DFT-r2SCAN run on WFe [Cmmm, orthorhombic] (remark: without LO-TO splitting) finished: highest Γ-point phonon frequency = 254 cm-1
rVV10 run on In4Sb2S3 [P-3m1, trigonal] (remark: without LO-TO splitting) finished: highest Γ-point phonon frequency = 250 cm-1
PET-OMat-S (machine-learned potential) run on TaCrSiC3 [P3m1, trigonal] (remark: without LO-TO splitting) finished: highest Γ-point phonon frequency = 716 cm-1
DFT-PBEsol run on Sr2GeTe4 [P2_1/m, monoclinic] (remark: without LO-TO splitting) finished: highest Γ-point phonon frequency = 230 cm-1